First-principles data

According to DFT (PBEsol), EuAg4Au (Cmmm) has a cell volume (12 atoms) of 243.1 Å³.
According to hybrid DFT (HSE06), RuNi4 (R-3m) (remark: doubtful: the cell isn't fully relaxed) has a conventional cell volume (hexagonal axes, Z = 3) of 179.3 Å³ and a volume per atom of 11.95 Å³.
According to PET-OMAD-S+D3(BJ) (machine-learned potential), rhombohedral Bi2Te3 (R-3m) has a unit cell volume (hexagonal axes, 15 atoms) of 473.2 Å³.
According to DFT (PBEsol), MoWO5 (I4mm) has a cell volume V of 245.5 Å³, a number of atoms in the cell of 14 and a volume per atom of 17.54 Å³.
At the DFT (r2SCAN) level, InSbO2 (P63/mmc) shows a unit-cell volume (Z = 2) of 128.0 Å³.
At the DFT (r2SCAN) level, Mn5Al (P-3m1) shows a volume of the unit cell (Z = 1) of 86.88 Å³.
According to DFT (PBE), VMn2As12 (C2/c) has a volume of the conventional unit cell of 1088 Å³ and a number of atoms in the cell of 60.
At the DFT (r2SCAN) level, Ba2Sr2HfTiS8 (Amm2) shows a cell volume V (28 atoms) of 717.4 Å³.